Simulation summary

Q: What does r2SCAN+rVV10 shifted to the HSE06 gap give for lithium tellurite (Li2TeO3) (C2/c, no. 15)?
A: The refractive index at long wavelengths is 1.83, the electronic permittivity is 3.36, the refractive index at 589 nm is 1.87, the birefringence at long wavelengths is 0.144, the birefringence at 589 nm is 0.158 and the Abbe number is 28.

Task: estimate the DFT (r2SCAN) result for AlO5TiY (Pbam, no. 55).
Answer: vibrational free energy (50 K) 77 meV/atom, vibrational free energy (100 K) 76 meV/atom, vibrational free energy (200 K) 70 meV/atom, vibrational free energy (298 K) 58 meV/atom, vibrational free energy (600 K) -14 meV/atom and vibrational free energy (1000 K) -164 meV/atom